Calculated properties

monoclinic Y$_{5}$CS$_{5}$ (space group No. 12) | r2SCAN | V$_{zz}$ at the C nucleus: 1.09 ×10²¹ V/m² | EFG asymmetry parameter η at the C site: 0.29
yttrium nitride (100)/magnesium oxide (100) heterostructure | r2SCAN+rVV10 with HSE06 band edges | valence band offset ΔE$_{v}$ (positive if lower in the substrate): 3.17 eV | conduction band offset ΔE$_{c}$ (positive if lower in the substrate): -2.46 eV
rhombohedral TaK$_{3}$TeSe$_{3}$ (space group No. 160) | r2SCAN+rVV10 | centroid of the occupied Te 5p PDOS (E$_{VBM}$ = 0): -1.10 eV | n(Se 4p) per atom summed over filled states: 4.8 | centroid of the occupied Se 4p PDOS (E$_{VBM}$ = 0): -1.51 eV
anti-Ruddlesden-Popper Ca4Sb2O (space group I4/mmm) | r2SCAN+rVV10 | pressure coefficient of the band gap dE_g/dP: -33.1 meV/GPa | calculated band gap volume deformation potential: 1.83 eV | calculated direct band gap deformation potential ∂E$_{g}$,dir/∂ln V: 1.40 eV | bulk modulus of elasticity: 55.3 GPa
Mn2Ge3O8 (space group C2/m) | r2SCAN+U | bulk modulus B: 165 GPa
Sr3Co(CN)3 (space group P63/m) | HSE06 + SOC | n$_{i}$(900 K): 1.2e+16 cm^-3
La2CoMnO6 (space group R-3) | HSE06 | maximum local spin moment: 3.101 μ_B
CaGeO3 (space group P-1), O vacancy, site 2i at 0.36 0.88 0.62 | DD-RSH-CAM (remark: further charges may be stable) | charge-state transition level (0/2+) referenced to the VBM: 3.81 eV | charge-state transition level (0/2+) under the CBM: 3.46 eV
KFeSe2 (space group C2/c) | r2SCAN+rVV10 | one-dimensional rms displacement of K atoms at 0 K: 0.069 Å | one-dimensional rms displacement of Fe atoms at 0 K: 0.047 Å | one-dimensional rms displacement of Se atoms at 0 K: 0.050 Å
β-Si$_{3}$N$_{4}$ (space group No. 176), complex formed by Si on the N site and an Al-on-Si substitution ($\mathrm{Si_{N}}$–$\mathrm{Al_{Si}}$) | HSE06 | magnetic moment (q = +2): 0 μ_B | magnetic moment (q = 0): 0 μ_B | magnetic moment (q = -2): 0 μ_B
K2 Mo3 O12 Ti1 (space group R-3m, No. 166) | r2SCAN | effective mass of electrons in the (001) plane: 0.96 m_0 | m$_{e}$*[001]: 20 m_0
triclinic Zn$_{3}$CdTe$_{4}$ (space group No. 1), neutral Cd on the Zn site ($\mathrm{Cd_{Zn}}$) (site 2 of 3), 32-atom host supercell | r2SCAN50 | calculated largest spacing between adjacent energy levels near the Fermi level: 4.504 eV | calculated occupied-unoccupied gap: 4.504 eV
orthorhombic AuP (space group No. 74), electrons in the conduction band | r2SCAN + SOC (remark: The undoped crystal's own electrons and holes change the coefficient by 10 μV/K or more up to 10¹⁸ per cm³ at 900 K, and the second set's often at heavier doping and lower temperature too. Those values hang on the gap, and on giving electrons and holes the same relaxation time. r2SCAN usually makes a gap too narrow. HSE06 gives these bands a gap of 1.19 eV) | absolute Seebeck coefficient S(T = 900 K) at doping level N = 1e+18 cm⁻³: -328 μV K⁻¹ | absolute Seebeck coefficient S(T = 900 K) at doping level N = 1e+19 cm⁻³: -331 μV K⁻¹ | absolute Seebeck coefficient S(T = 900 K) at doping level N = 1e+20 cm⁻³: -168 μV K⁻¹
Li3Sb (space group Fm-3m), +2.4% shear strain between [110] and [001] | HSE06 | mean nearest-neighbour distance: 2.787 Å | minimum first-shell distance around Sb: 2.786 Å | longest Sb–X distance (X = first-shell neighbor): 2.856 Å
orthorhombic Al$_{5}$Zr$_{3}$ (space group No. 63) | r2SCAN (remark: metallic, and in good metals electrons carry most of the heat) | ratio of bulk modulus to shear modulus: 1.83 | speed of longitudinal sound waves: 6.47 km s⁻¹ | transverse acoustic velocity: 3.64 km s⁻¹ | average sound velocity: 4.05 km s⁻¹ | θ$_{D}$: 458 K | glass limit of κ$_{lat}$: 1.1 W/(m K)
La2Ti2SiO9 (space group C2/m), electrons | HSE06 + SOC | absolute Seebeck coefficient S(T = 300 K) at doping level N = 1e+18 cm⁻³: -683 μV K⁻¹ | absolute Seebeck coefficient S(T = 300 K) at doping level N = 1e+19 cm⁻³: -485 μV K⁻¹ | absolute Seebeck coefficient S(T = 300 K) at doping level N = 1e+20 cm⁻³: -284 μV K⁻¹ | absolute Seebeck coefficient S(T = 300 K) at doping level N = 1e+21 cm⁻³: -70 μV K⁻¹
monoclinic Nb$_{2}$Sc$_{5}$O$_{12}$ (space group No. 12), in the La$_{5}$Nb$_{2}$O$_{12}$ lattice | MACE-MPA-0 (machine-learned potential) | softest optical mode frequency at q = 0 (negative if unstable): -127.4 1/cm
Ag2Te2O7 (space group Imma), electrons | r2SCAN + SOC (remark: The undoped crystal's own electrons and holes change the coefficient by 10 μV/K or more up to 10²⁰ per cm³ at 300 K, up to 10²⁰ at 600 K and up to 10²⁰ at 900 K, and the second set's often at heavier doping and lower temperature too. Those values hang on the overlap, and on giving electrons and holes the same relaxation time. r2SCAN can close a real gap. HSE06 gives these bands a gap of 0.65 eV) | absolute Seebeck coefficient S(T = 900 K) at doping level N = 1e+18 cm⁻³: -88 μV K⁻¹ | absolute Seebeck coefficient S(T = 900 K) at doping level N = 1e+19 cm⁻³: -87 μV K⁻¹ | absolute Seebeck coefficient S(T = 900 K) at doping level N = 1e+20 cm⁻³: -87 μV K⁻¹ | absolute Seebeck coefficient S(T = 900 K) at doping level N = 1e+21 cm⁻³: -54 μV K⁻¹
Na3Fe(SO4)3 (space group R-3) | r2SCAN+U | cell volume per atom: 12.4 Å³/atom
a-O$_{0.5714}$In$_{0.1429}$Ga$_{0.1429}$Zn$_{0.1429}$, Pd-on-In substitution ($\mathrm{Pd_{In}}$), site average | HSE06 (remark: this method failed its lab check; a learned potential made the glass) | Hubbard correlation energy U_eff of the center with charge 0: 0.78 eV | Hubbard correlation energy U_eff of the center with charge -1: 1.84 eV | Hubbard correlation energy U_eff of the center with charge -2: 0.43 eV
monoclinic Fe$_{5}$Cr (space group No. 12) | r2SCAN | minimum Fe–Fe interatomic distance: 2.46 Å | shortest Cr–Fe bond length: 2.50 Å
monoclinic Hg$_{2}$Mg$_{2}$TeSe$_{3}$ (space group No. 5) | DD-r2SCANH with spin-orbit coupling | energy by which the lowest direct gap exceeds the band gap with the DD-r2SCANH functional: 0.00 eV
monoclinic Th$_{2}$AcLaSb$_{4}$ (space group No. 10) | r2SCAN+rVV10 | V$_{zz}$ at the La nucleus: -0.30 ×10²¹ V/m² | EFG asymmetry parameter η at the La site: 0.39 | unsigned quadrupole coupling constant (QCC) of La: 1.50 MHz | highest NQR transition frequency for La: 0.316 MHz | V$_{zz}$ at the Ac nucleus: -1.38 ×10²¹ V/m² | EFG asymmetry parameter η at the Ac site: 0.42
monoclinic Pt$_{5}$Rh$_{2}$ (space group No. 12), uniaxial strain ε = -1% along [100] | r2SCAN | calculated energy gap: 0.00 eV
monoclinic C$_{6}$H$_{18}$SSi$_{2}$ (space group No. 15) | r2SCAN+rVV10 | shear modulus μ: 2.9 GPa | elastic modulus (E): 7.7 GPa | ν: 0.32 | crystallographic density D$_{x}$: 1.11 g/cm³ | bulk modulus of elasticity: 6.8 GPa | universal anisotropic index: 6.6
orthorhombic Hf$_{3}$CSb(130) surface (space group No. 63) | r2SCAN | γ$_{surf}$: 1.42 J/m^2
Zr2ZnGa (space group P21/m) | r2SCAN | ε$_{2}$^inter(3 eV): 10 | ε$_{2}$^inter(5 eV): 9.6
monoclinic VCo$_{2}$S$_{3}$ (space group No. 11) | r2SCAN+rVV10 shifted to the HSE06 gap | calculated absorption edge offset above E$_{g}$: 0.09 eV | lowest photon energy with direct absorption coefficient α$_{dir}$ ≥ 10 μm⁻¹: 1.39 eV | 589 nm absorption coefficient due to k-conserving transitions: 47 per μm | ideal solar cell efficiency for a 0.5 μm thick absorber with direct absorption only: 27.0 %
orthorhombic Ga$_{2}$SrSe$_{2}$Te$_{2}$ (space group No. 66), in the BaGa$_{2}$Se$_{2}$Te$_{2}$ lattice | HSE06 | calculated min. direct gap: 1.988 eV
Ca4PdAg3 (space group Pmm2) | r2SCAN | absorption cross section per particle volume (C$_{abs}$/V) for a small sphere immersed in water, 400 to 700 nm: 39 μm²/μm³ | absorption cross section per particle volume (C$_{abs}$/V) for a small sphere immersed in water, 700 to 1350 nm: 6.4 μm²/μm³
tetragonal SnZn$_{2}$Se$_{4}$ (space group No. 82) | HSE06 | electronic part of the relative permittivity (ε$_{el}$): 6.81 | n: 2.61 | refractive index anisotropy (Δn): 0.006 | sub-gap reflectivity R: 0.199 | electronic polarisability: 27.6 Å³ per formula unit
monoclinic CrMo$_{5}$ (space group No. 12), uniaxial strain ε = -1% along [010] | OFR2 | calculated energy gap: 0.00 eV